According to r²SCAN, eta-Hf3N2 (space group R-3m) has an energy of formation of -1.6 eV per atom.

At the HSE level, CuPd2O5 (space group C2/c) shows a sizes of the largest moments within atomic spheres (Cu) of 0.70 μB.